DFT results

| Crystal | Symmetry | Functional | Remark | Result |
|---|---|---|---|---|
| Sc2GaN3 | I4/mmm | DFT-PBE | - | cell volume V 132.7 Å³; number of atoms in the cell 12 |
| Hf2VW | Fm-3m | DFT (LDA) | doubtful | cell volume V (Z = 4) 274.5 Å³; volume per atom 17.16 Å³ |